First-principles data

When AgAuInPd in F-43m, cubic is calculated with r²SCAN, the Pd 4d projected DOS at the Fermi level (states/eV per Pd atom) is 0.24, the Ag 4d projected DOS at the Fermi level (states/eV per Ag atom) is 0.059, the Au 5d projected DOS at the Fermi level (states/eV per Au atom) is 0.079, the In 5s projected DOS at the Fermi level (states/eV per In atom) is 0.10 and the In 5p projected DOS at the Fermi level (states/eV per In atom) is 0.45.
When Ca2Ge3Zn in Pmm2, orthorhombic is calculated with r²SCAN, the lightness in the CIE L*a*b* color space is 69, the CIE a* is -2, the CIE 1976 b* coordinate is -11 and the CIELAB chroma C* is 11.
We ran r2SCAN+U on Fe2ZrO5 in Cmcm and found that its stiffness coefficient c11 is 268 GPa, its stiffness coefficient c12 is 132 GPa, its stiffness coefficient c13 is 133 GPa, its stiffness coefficient c22 is 269 GPa, its stiffness coefficient c23 is 104 GPa and its stiffness coefficient c33 is 248 GPa.
When the point defect Be(Al) (site 2 of 2) in D022 Al3Nb (1 out of 27) is calculated with HSE06, the average DOS within approximately ±0.4 eV of the Fermi level is 0.173 states/eV per atom.
When Br6InRb5 in C2/m, monoclinic is calculated with r2SCAN+rVV10, the electron band mass is 1.00 mₑ.
We ran r2SCAN with HSE06 band edges on Ru on diamond(001) (remark: this method failed its lab check) and found that its n-type Schottky barrier height is 4.36 eV and its p-type Schottky barrier height is 0.94 eV.
We ran r2SCAN+rVV10 on Y3Al5O12(110) [Ia-3d] on top of Bi2O2Te(103) [I4/mmm] and found that its smallest cross-interface atomic separation is 1.75 Å.
We ran PBEsol on Cd2O6SbY in R3, rhombohedral (using the YCd2BiO6 cell parameters) (remark: without LO-TO splitting) and found that its ω_max(Γ) is 637 cm-1.
When UNi4Zn in F-43m is calculated with r²SCAN, the ΔEf is -0.26 eV atom⁻¹.
We ran r²SCAN on CrMoVW2 in P2_1/m, monoclinic and found that its stiffness coefficient c46 is -18.7 GPa.
We ran the learned potential PET-MAD, at its own relaxed structure and not DFT's on InNb2Sn2 in Cmce, orthorhombic and found that its MLIP-relaxed volume is 21.24 Å^3/atom, its MLIP formation energy (MLIP-relaxed structures) is -0.154 eV atom⁻¹ and its machine-learned force field energy above the hull of competing phases at MLFF-optimised geometries is -2 meV/atom.
We ran r²SCAN on a (103)-oriented surface of tetragonal As2BaNi2 (terminated by Ni over As) and found that its change in distance of the outermost Ni atoms from the slab midplane on relaxation is -0.54 Å.
When Se8TiV3 in R-3m, rhombohedral is calculated with r2SCAN+rVV10, the DOS at EF is 0.22 per eV per atom.
When electrons trapped by the film itself in melt-quenched amorphous Al50N50 (⟨…⟩ over sites) is calculated with HSE06 (remark: this method failed its lab check in oxides; a learned potential made the glass), the acceptor ionization energy (0/−) is 3.32 eV, the transition level ε(0/−) measured down from the CBM is 0.20 eV, the transition level ε(−/2−) measured from the VBM is 3.10 eV, the transition level ε(−/2−) measured down from the CBM is 0.42 eV, the transition level ε(0/2−) measured from the VBM is 3.21 eV and the transition level ε(0/2−) measured down from the CBM is 0.31 eV.
When Au2Mg3Pd2 in C2/m, monoclinic is calculated with r²SCAN, the stiffness coefficient c46 is 6.6 GPa.
We ran r²SCAN on IrNi2Ta in Cmcm, orthorhombic (remark: metallic, and in good metals electrons carry most of the heat) and found that its B/G is 2.45, its compressional wave velocity is 5.19 km s⁻¹, its transverse elastic wave velocity vt is 2.67 km s⁻¹, its Debye-averaged speed of sound is 2.99 km s⁻¹, its Debye temperature is 378 K and its minimum lattice thermal conductivity is 1.1 W/(m·K).
We ran PET-OMat-S (machine-learned potential) on CdHgSTe in R3m, rhombohedral (+1% biaxial strain parallel to (0001)) and found that its volume is 32.0 Å^3/atom.
We ran r2SCAN+rVV10 on beta-BiKSe2 and found that its energy separation ΔE to the next valence band is 0.37 eV.
We ran r2SCAN+rVV10 on PrPdI in P-3m1 and found that its electron band mass is 2.30 mₑ.
We ran r2SCAN+SOC on CH2ClHgN5 in P2_1/c, monoclinic and found that its spin-orbit-induced spin splitting in the valence band is 0.00 meV, its valence-band spin-splitting coefficient α is 0.00 eV Å, its SOC-induced conduction-band spin splitting is 0.00 meV and its SOC-induced spin-splitting parameter α (conduction band) is 0.00 eV Å.
We ran r²SCAN on Fe4Si in I4/m, tetragonal and found that its maximum ρλ over the transport axes is 10.6 ×10⁻¹⁶ Ω m² and its spin polarization of the current is 80 %.
When a (110)-oriented surface of spinel Co2S4Zn (without spin polarization) is calculated with r²SCAN, the surface energy is 1.10 J m-2.
When tetragonal Cu2HgI4 (-1.5% uniaxial deformation along [001]) is calculated with MACE-MPA-0+D3(BJ) (machine-learned potential), the elastic strain energy is 0.264 meV/atom and the uniaxial normal stress (compression negative) is -0.172 GPa.
We ran vdW-DF3-opt1 on a (100)-oriented surface of Cd2HgS2Te in I-4m2, tetragonal (4.3-Å-thick slab) and found that its E_vac − E_VBM is 5.46 eV.